DFT results

Formula	Space group	Method	Average QTAIM atomic volume of Cu [Å^3]	Average QTAIM atomic volume of Fe [Å^3]	Average QTAIM atomic volume of Sn [Å^3]	Average QTAIM atomic volume of Se [Å^3]
Cu2FeSnSe4	I-42m	r2SCAN	15.2	14.6	22.1	29.2